{"formula": "Pb2FeIrO8", "sg": "Cmmm, #65", "xc": "r2SCAN", "worst-axis resistivity scaling figure of merit ρ_0 × λ [×10⁻¹⁶ Ω m²]": 713}
{"formula": "Zr4CuGa", "sg": "P4/mcc", "xc": "r2SCAN", "volume [Å3/atom]": 19.8}
{"formula": "Na2SiMoN4", "sg": "I-4, #82", "xc": "HSE06", "calculated band-gap energy [eV]": 3.50}
{"formula": "PtAu2Zn3", "sg": "P4/mmm, #123", "xc": "r2SCAN", "electronic density of states N(E_F) with SO coupling [per eV per atom]": 0.31}
{"formula": "ZnAl2Te2Se2", "sg": "C2, #5", "xc": "r2SCAN", "one-dimensional √⟨u²⟩ for Te at 0 K [pm]": 4.0, "one-dimensional √⟨u²⟩ for Te at 300 K [pm]": 10.3}
{"formula": "InB3Sb4", "sg": "Cm", "xc": "r2SCAN", "volume [Å3/atom]": 21.8}
{"formula": "silica (SiO2)", "sg": "C2/m, #12", "xc": "r2SCAN", "remark": "has imaginary modes", "total (electronic + ionic) dielectric constant": 3.2, "measured": "SiO2 (amorphous, quartz glass): static permittivity 3.8"}
{"formula": "Pb4SnSe4Te", "sg": "Cm, #8", "xc": "r2SCAN", "cell length a [Å]": 7.615, "cell parameter along the b axis [Å]": 4.397, "unit-cell parameter c [Å]": 18.12}
{"formula": "Mg3IrO6", "sg": "Ia-3, #206", "xc": "r2SCAN", "largest atomic magnetic moment [Bohr magnetons]": 1.14, "net magnetization [T]": 0.00, "E(lowest non-FM order) − E(FM) [meV per magnetic atom]": -73.1}
{"formula": "C10H7N3O", "sg": "P-1", "xc": "r²SCAN+rVV10", "electron m* at 18° relative to [1−10] [m_0]": 1.7, "electron m* at 10° relative to [110] [m_0]": 6.9, "effective electron mass at 3° to the ab-plane normal [m_0]": 38}
{"formula": "YAl3C3", "sg": "P63/mmc", "xc": "r²SCAN+rVV10", "γ (most stable face and termination) [J m-2]": 1.93, "work function Φ for the most stable facet and termination [eV]": 2.63}
{"formula": "Ir4ZnAl3", "sg": "R-3m, #166", "xc": "r2SCAN", "interband imaginary permittivity ε″ at 0.5 eV": 21, "interband imaginary permittivity ε″ at 0.75 eV": 17, "interband imaginary permittivity ε″ at 1 eV": 13, "interband imaginary permittivity ε″ at 1.25 eV": 13, "interband imaginary permittivity ε″ at 1.5 eV": 15, "interband imaginary permittivity ε″ at 2 eV": 14}
{"formula": "Pm-3m ScPt3 (100) on an I4/mmm Y2BiO2 (001) substrate", "xc": "r²SCAN+rVV10", "ideal work of separation [J m-2]": 3.76, "minimum atom–atom distance between film and substrate [Å]": 3.04, "work function of the film minus that of the substrate [eV]": 1.18}
{"formula": "KPrTe2", "sg": "R-3m, #166", "xc": "r²SCAN with spin–orbit coupling", "undoped conductivity σ divided by scattering time τ at 600 K [×10¹⁸ per Ω m s]": 3e-05, "undoped conductivity σ divided by scattering time τ at 900 K [×10¹⁸ per Ω m s]": 0.0033}
{"formula": "NbFeIrNi", "sg": "Pmmm, #47", "case": "-1.5% biaxial strain in the (001) plane", "xc": "PBEsol", "cell length a [Å]": 3.635, "cell parameter along the b axis [Å]": 3.666, "unit-cell parameter c [Å]": 3.832, "mass per unit volume [g/cm3]": 12.99, "average nearest-neighbor distance [Å]": 2.581, "shortest Ni–X distance (X in the first shell) [Å]": 2.581}
{"formula": "WC-type MoN", "sg": "P-6m2", "case": "(10-11) surface", "xc": "r2SCAN", "surface energy σ [J m-2]": 1.79}
{"formula": "barium borophosphate (BaBPO5)", "sg": "P3_221, #154", "xc": "r2SCAN", "conduction-band effective mass parallel to the ab plane [m_0]": 0.49, "electron effective mass along the c axis [m_0]": 0.52}
{"formula": "RbAgO", "sg": "I4/mmm, #139", "xc": "HSE06", "total magnetic moment per atom [μB/atom]": 0.00}
{"formula": "Sc4CuO7", "sg": "C2/m, #12", "xc": "r²SCAN+rVV10", "formation energy per atom [eV atom⁻¹]": -3.23}
{"formula": "Ga4Al3SbAs6", "sg": "R3m, #160", "xc": "r2SCAN", "remark": "doubtful: the gap is so narrow that the bands may be inverted", "harmonic average of the effective mass of holes over crystal directions [m_0]": 0.230}
{"formula": "Mn3Ni7Ge2", "sg": "I4/mmm", "xc": "r2SCAN", "interband imaginary permittivity ε″ at 3 eV": 13, "interband imaginary permittivity ε″ at 5 eV": 8.4}
{"formula": "Mn3Ga2Al", "sg": "Cmmm, #65", "xc": "r2SCAN", "total magnetic moment per atom [μB/atom]": 0.00}
{"formula": "Zn4Re2Te5O26", "sg": "P-3", "xc": "r²SCAN+rVV10", "total magnetic moment per atom [μB/atom]": 0.00}
{"formula": "ScGaAlN3", "sg": "I4mm, #107", "case": "+3% biaxial strain in the (110) plane", "xc": "PBEsol", "frequency of the lowest Γ-point optical mode (negative values denote imaginary frequencies) [cm-1]": -126.0}